First-principles data

r2SCAN predicts that RbCd(SCN)3 in P21/c has a hole effective mass along the b axis of 4.6 m_0, a hole eff. mass (3° from [10−1]) of 6.1 m_0 and an effective mass of holes at 22° to the bc-plane normal of 7.9 m_0. r2SCAN+U+rVV10 gives Cu3PdCl8 in C2/m a total magnetic moment per atom of 0.00 μB per atom. r2SCAN predicts that delta-NiIn has an average Bader volume of Ni of 13.7 Å3 and an average Bader volume of In of 16.5 Å3. r2SCAN predicts that ordered Hf₀.₂₅Zr₀.₇₅Mo₂ in R3m has a minimum Mo–Mo interatomic distance of 2.68 angstrom, a dNN(Zr–Mo) of 3.13 angstrom and a dNN(Hf–Mo) of 3.14 angstrom. r2SCAN predicts that the (100) face of La1 Pt2 Sr1 in Amm2 (outermost layer LaPt, subsurface SrPt) has a work function φ of 3.14 eV. r2SCAN+U+rVV10 predicts that C₇H₁₄MnO₁₂ in P-1 has a per-atom electron population of the occupied O(2p) states of 4.8 and an occupied O 2p band center relative to the valence band maximum of -4.50 eV. HSEsol gives Ba1 S2 in C2/c a total magnetic moment per atom of 0.00 μB per atom. r2SCAN gives Hf5Ni2Ir in I4/mcm a ΔHf of -0.51 eV/atom. r2SCAN+rVV10 shifted to the HSE06 gap gives Rb2 S5 Th2 in Cmce a theoretical blueshift of the absorption onset from the bandgap of 1.07 eV, a photon energy at which the direct absorption coefficient reaches 10 μm⁻¹ of 3.43 eV, an α_direct at λ = 589 nm of 0.80 per μm and a photovoltaic efficiency limit of a 0.5 μm film from direct optical transitions of 11.8 %. r2SCAN predicts that Co1 Fe3 La2 Si4 in P-4m2 has a theoretical energy band gap of 0.00 eV. r2SCAN predicts that CsCuAlF6 in Pnma has a B/G of 3.43, a longitudinal sound velocity of 4.03 km s⁻¹, a transverse elastic wave velocity vt of 1.85 km s⁻¹, a mean sound velocity vm of 2.08 km s⁻¹, a ΘD of 257 K and a κL,min of 0.74 W/(m·K). r2SCAN gives B2 Er5 F9 O6 in C2/c a dNN(B–O) of 1.36 angstrom and a dNN(Er–F) of 2.18 angstrom.